DFT results

We ran DFT (r2SCAN) on CaScMg (#129) and found that its largest spin moment within a sphere is 0.29 μB.
When cubic perovskite BaOsO3 is calculated with DFT (r2SCAN), the largest spin moment within a sphere is 0.85 μB.
We ran r2SCAN+U+rVV10 on RbCdVCl6 (#5) and found that its largest spin moment within a sphere is 1.75 μB.
When EuIr4In2Ge4 (#121) is calculated with DFT (r2SCAN), the largest spin moment within a sphere is 6.80 μB.
We ran r2SCAN+rVV10 on Rb2Ce2US6 (#12) and found that its largest spin moment within a sphere is 1.91 μB.
When HfMnAs2 (#187) is calculated with DFT (r2SCAN), the largest spin moment within a sphere is 3.86 μB and the best other order less best altermagnet is -28 meV per magnetic atom.
We ran r2SCAN+rVV10 on K2YPuTe4 (P2/m) and found that its largest spin moment within a sphere is 4.96 μB.
We ran DFT (r2SCAN) on Sr2MnRh2 (#71) and found that its largest spin moment within a sphere is 3.95 μB.